With r2SCAN meta-GGA, we obtain for Li$_{3}$BN$_{2}$ (lithium boronitride) (space group R$\bar{3}$m, no. 166) a volume of the conventional unit cell (hexagonal axes, 18 atoms) of 163.8 Å³.
With r2SCAN meta-GGA, we obtain for Sr3Pd6Sb5 (space group Pmmn) a volume of the conventional unit cell (Z = 2) of 647.4 Å³.
With r2SCAN meta-GGA, we obtain for LiMg2TcN4 (space group Cmc21) a volume of the conventional unit cell (Z = 4) of 397.1 Å³ and a volume per atom of 12.41 Å³.
With PBE+U, we obtain for YCoF6 (space group P42/mcm) a volume of the conventional unit cell of 196.2 Å³ and a number of atoms in the cell of 16.